ScMg2SbO6 in R3, no. 146; HSE06; conventional cell volume (hexagonal axes): 327.9 Å³; number of formula units Z: 3; volume per atom: 10.93 Å³
rock salt lanthanum bismuthide; r2SCAN+rVV10; unit cell volume (8 atoms): 290.9 Å³
AgZrGe in I4/mmm, no. 139; MACE-MPA-0 (machine-learned potential); volume of the unit cell (12 atoms): 224.2 Å³
Cs6O2ClBr in Cmmm, no. 65; r2SCAN; unit-cell volume: 744.6 Å³; number of formula units Z: 2; volume per atom: 37.23 Å³
Cr3NiPb4 in P-3m1; PBEsol; cell volume V: 166.3 Å³; number of formula units Z: 1; volume per atom: 20.79 Å³
Bi4InSr in Cmcm, no. 63; r2SCAN+rVV10; unit cell volume (24 atoms): 790.8 Å³
Rh2VMg in Fm-3m, no. 225; r2SCAN; volume of the conventional unit cell: 225.0 Å³; number of formula units Z: 4
Sc4GeS3 in P4/mmm; r2SCAN; cell volume (8 atoms): 149.0 Å³; volume per atom: 18.62 Å³